BaHf(BO3)2 (R-3c) / r²SCAN / static dielectric constant: 11.8